Simulation summary

* Al₂Ga₃SiSb₄ (space group C2): DFT-PBEsol mean linear thermal expansion coefficient at 300 K (full QHA, PBEsol) 5.2 ppm/K, fraction of the positive thermal expansion canceled by negative-Grüneisen modes at 300 K (PBEsol) 36 %